DFT-LDA predicts that LaHgBiO in P4/nmm has a lowest optical phonon at the zone centre (negative if imaginary) of 36.25 cm⁻¹.

r2SCAN+D3(BJ) gives NaH$_2$I in #11 a lowest optical phonon at the zone centre (negative if imaginary) of -78.46 cm⁻¹.

DFT-LDA gives GaSF in R3m (at 6 GPa) a lowest optical phonon at the zone centre (negative if imaginary) of 129.5 cm⁻¹.

When unstrained UH2O4 (β, Pbca) is measured, the refractive index is 1.78 (at 589 nm, greatest principal value). r2SCAN meta-GGA gives α-UH2O4 (ε_biax = +3% in the (100) plane) a lowest optical phonon at the zone centre (negative if imaginary) of 48.66 cm⁻¹, a mean electronic relative permittivity of 3.648 and a long-wavelength refractive index (mean over directions) of 1.910.

DFT (PBEsol) gives RuAuBi$_2$O$_6$ in #146 a lowest optical phonon at the zone centre (negative if imaginary) of 52.76 cm⁻¹.

PET-OMat-S (machine-learned potential) predicts that AgPdGa in #187 (on the lattice of MgPdGa) has a lowest optical phonon at the zone centre (negative if imaginary) of -31.99 cm⁻¹.

DFT (PBEsol) gives V2Al in Cmcm (+3% biaxial strain in the (010) plane) a lowest optical phonon at the zone centre (negative if imaginary) of 128.6 cm⁻¹.

SevenNet-l3i5 (machine-learned potential) gives RbLi2YCl6 in R-3 a lowest optical phonon at the zone centre (negative if imaginary) of 46.94 cm⁻¹.